Simulation summary

compound & space group & system & method & result \\
\hline
In$_2$GeS$_4$ & Pnma, orthorhombic & Ge-site Mn & r2SCAN with HSE06 band edges & unpaired electrons (charge 0) 5 \\
C$_{18}$H$_{15}$CrNO$_3$ & P$\bar{1}$, triclinic & O-site F, site 2i at 0.41 0.1 0.03 & r2SCAN+rVV10 with HSE06 band edges & unpaired electrons (charge +1) 0.00; unpaired electrons (charge 0) 1; unpaired electrons (charge -1) 0.00 \\
BiBaBS$_4$ & C2/m, monoclinic & S-site F, site 8j at 0.14 0.25 0.57 & r2SCAN with HSE06 band edges & unpaired electrons (charge +1) 0.00; unpaired electrons (charge 0) 1; unpaired electrons (charge -1) 0.00 \\
AlGaSr$_2$Se$_5$ & Cmc2$_1$, orthorhombic & Se-site vacancy, site 4a at 0 0.28 0.02 & r2SCAN+rVV10 with HSE06 band edges & unpaired electrons (charge +2) 0.00; unpaired electrons (charge +1) 1; unpaired electrons (charge 0) 0.00 \\